formula, symmetry, system, method, remark, result
Fr2NbNiS4, Fddd, -, r²SCAN+rVV10, -, distance between the nearest nickel and sulfur atoms 2.27 Å; distance between the nearest niobium and sulfur atoms 2.29 Å; distance between the nearest francium and sulfur atoms 3.63 Å
C30H20Cu4N2O16, P-1, -, hybrid DFT (HSE06), -, magnitude of the largest Cu magnetic moment within atomic spheres 0.77 μ_B
C14H16O8S, P2_1, -, r²SCAN+rVV10, -, energy above the convex hull 237 meV per atom; cohesive energy 4.81 eV atom⁻¹; density 1.58 g cm⁻³
C14H15NO7, P21, -, r²SCAN+rVV10, -, density-of-states mass of conduction electrons 8.9 m₀; Nc at 300 K 6.6e+20 cm^-3; energy separation to the next conduction band 0.00 eV; hole effective mass 26 m₀; DOS effective mass m*_DOS (holes) 12 m₀; effective density of states in the valence band at 300 K 1.1e+21 cm^-3
Mg2Rh3Sn, Cmmm, -, DFT (r2SCAN), -, unscreened free-electron (Drude) plasma energy 4.63 eV; minimum unscreened plasma energy over polarizations 4.55 eV; lowest plasmon energy 17.36 eV; localised surface plasmon Q factor (−ε1/ε2) for 633 nm light 0.11; solar-weighted absorptance of an optically thick sample 43 %; daylight transmittance of a 10 nm film 26 %
Rb2TlGaSe6, Cm, at the lattice parameters of K2TlGaSe6, DFT-LDA, doubtful: the gap is so narrow that the bands may be crossed or inverted, calculated band gap 0.10 eV
MgI2(0001) (P-3m1) on an InP(111)B (F-43m) substrate, -, -, r²SCAN+rVV10, -, work of separation W_sep 0.253 J/m^2; shortest interatomic distance across the interface 3.50 Å; interface dipole Δ -0.576 eV
ordered KI0.75Cl0.25, Cmmm, -, r²SCAN+rVV10, -, hole effective mass along c 1.0 m₀; hole mass along the b-axis 10 m₀; hole eff. mass (a direction) 16 m₀
NaCuAs2Se4, Fmm2, -, hybrid DFT (HSE06), -, calculated band gap 0.00 eV
BaCa3Se4, Cmmm, -, MS-PBEl, doubtful, me* 0.43 m₀
PdCu2Sn2, P-6m2, -, hybrid DFT (HSE06), -, formation enthalpy -0.22 eV atom⁻¹
Ba3Os2C4, Cmmm, -, DFT (r2SCAN), -, net magnetic moment μ 0.00 μ_B/atom